Calculated properties

Ba2CuF6 in Cmce, at 300 K by r2SCAN meta-GGA → cubic forces at classical thermal displacements percent of harmonic 22, four phonon percent of heat carrying phonons scattering 27, tunnelling percent of conductivity 38
TiTaNb3Te2Se6 in P63/mmc by DFT (PBEsol) (remark: the magnetic order is undecided) → net magnetic moment 0.00 μB/atom
monoclinic Cr2FeBaO8 in C2/m by r2SCAN+U (remark: without LO-TO splitting) → highest zone-center phonon frequency 965 cm-1
cubic RuCoTaMg in F-43m, Mössbauer hyperfine parameters of 99Ru by r2SCAN meta-GGA → isomer shift against Ru metal (Ru) -0.03 mm/s, quadrupole coupling (Ru) -0.01 mm/s, field gradient Vzz (Ru) -0.107 ×10²¹ V/m², field gradient's asymmetry (Ru) 0.00
triclinic C11H10Cl2CuIN2S2 in P-1, (010) face, H-terminated, with S, C and CHS beneath by r2SCAN+rVV10 → surface energy 0.10 J/m2
orthorhombic Ti2Cr3La3Ba2O15 in Cmmm by r2SCAN+U → quadrupole coupling size (Ti) 4.84 MHz, highest NQR line (Ti) 0.952 MHz
orthorhombic PtSbTe in Pmn21 by r2SCAN+rVV10 → reflectance (450 nm) 51 %, reflectance (550 nm) 48 %, reflectance (633 nm) 46 %, reflectance (650 nm) 45 %
CsTlCrO4 in P21/m by r2SCAN meta-GGA → hole mass (along a) 0.53 m_e, hole mass (along b) 2.4 m_e, hole mass (normal to the ab plane) 10 m_e
SiBiTe3 in R-3 by HSE06+D3(BJ) → lowest optical phonon at the zone centre (negative if imaginary) 31.81 cm⁻¹
tetragonal InRu2Y3 in P4/mmm by optB86b-vdW → density of states within about 0.2 eV of the Fermi level 0.540 states/eV per atom
P3m1 CuScS2(11-20) on P4/nmm Bi2OS2(001) by r2SCAN+rVV10 with HSE06 band edges → valence offset (film less substrate) 0.254 eV, conduction offset (film less substrate) 1.16 eV
triclinic C24H42Br2N2S2Si2 in P-1 by r2SCAN+rVV10 → mean Bader charge (N) -1.24 e, mean Bader charge (H) 0.00 e, mean Bader charge (Si) 2.87 e, mean Bader charge (C) -0.16 e, mean Bader charge (S) 0.26 e, mean Bader charge (Br) -0.02 e
monoclinic MoAgCl4 in C2/c by r2SCAN+U+rVV10 → energy above hull 24 meV/atom, density 3.94 g/cm³
V2B3(010) (Cmcm)/6H SiC(10-10) by r2SCAN+rVV10 → shortest distance across 2.10 Å, interface dipole -1.40 eV
P-3m1 ZrTe2(0001) on Pnnm Bi2O2S(021) by r2SCAN+rVV10 (remark: this method failed a lab check: work of separation) → work of separation 0.28 J/m²
monoclinic Cu2Pt5Ni2 in C2/m by r2SCAN meta-GGA → states at Fermi level with spin-orbit coupling 1.07 per eV per atom, cohesive energy with spin-orbit coupling 4.82 eV/atom
CsBi2Br7 in P-1, (001) surface, ending in Br over Br and Bi by r2SCAN+rVV10 → outer atoms move out from slab middle (Br) -0.14 Å
CoSnWO6 in Pbcn by r2SCAN+U+rVV10 → largest atomic moment 2.62 μB, magnetisation 0.00 T, lead of parallel spins over the best other order -2 meV per magnetic atom
rhombohedral ULi6Se6 in R-3m by r2SCAN+rVV10 → electron density of states mass 31 m_e, effective density of conduction states at 300 K 4.3e+21 per cm³, distance to the next conduction band 0.26 eV, hole mass 0.75 m_e, hole density of states mass 0.74 m_e, effective density of valence states at 300 K 1.6e+19 per cm³
La2GeI2 in R-3m, O on I's site, in the growth that favours it most by r2SCAN+rVV10 with HSE06 band edges → formation energy with Fermi level at valence band top (charge +1) 2.21 eV, formation energy with Fermi level at valence band top (charge 0) 2.07 eV, formation energy with Fermi level at valence band top (charge -1) 2.12 eV
Au(111)/quartz-structured GeO2(0001) by r2SCAN+rVV10 with HSE06 band edges → electron barrier 0.72 eV
TiMoGe4 in F222 by DFT (PBEsol) → volume 15.2 Å³/atom
triclinic Ga3BaSbO5 in P1 by r2SCAN meta-GGA → density 5.62 g/cm³, energy above competing phases 70 meV/atom, cohesive energy 4.75 eV/atom, states at Fermi level 0.08 per eV per atom
monoclinic CoGd2Ge2 in C2/m, (20-1) face, Gd-terminated, with GdGe beneath by r2SCAN meta-GGA → tensile surface stress averaged over directions 1.0 N/m
Mg0.125Ni0.875O in Fm-3m, random solid solution by HSE06 hybrid DFT → calculated band gap 4.60 eV
tetragonal Ge2C in I-4m2 by MACE-MPA-0 (machine-learned potential) → formation energy 0.44 eV/atom
tetragonal RhCuMo2 in I4/mmm by DFT (PBEsol) → lowest optical phonon at the zone centre (negative if imaginary) 132.4 cm⁻¹
hexagonal BaZnCO3F2 in P63/m, at 300 kelvin by r2SCAN meta-GGA → cubic forces at classical thermal displacements percent of harmonic 15, four phonon percent of heat carrying phonons scattering 11, tunnelling percent of conductivity 15
triclinic Sn3In4O12 in P-1, B(i) defect by the study of a defect (r2SCAN, against HSE06's band edges) → defect's formation energy in mid-gap, under the growth that favours it -2.35 eV, interstitial's formation energy in mid-gap, from its element -4.96 eV
La4N2SeS2 in C2/m by r2SCAN+rVV10 → elastic constant (C11) 113 GPa, elastic constant (C12) 48.9 GPa, elastic constant (C13) 42.9 GPa, elastic constant (C22) 130 GPa, elastic constant (C23) 22.4 GPa, elastic constant (C33) 37.0 GPa
IrSi(001)/Si(111) interface with B substituted for Si, incorporated dose: 1.3x10^14 at/cm2 by HSE06 hybrid DFT (remark: another sort of site lies lower; the Fermi level reaches a band edge; an idealized interface; the same calculation in r2SCAN failed its lab check) → shift of the electron barrier (doped less clean) 0.27 eV
trigonal Bi2Ca2Se5 in P-3m1 by HSE06+SOC → undoped Seebeck coefficient (a, 600 K) -202 μV/K, undoped Seebeck coefficient (a, 900 K) -162 μV/K, undoped Seebeck coefficient (c, 600 K) -285 μV/K, undoped Seebeck coefficient (c, 900 K) -206 μV/K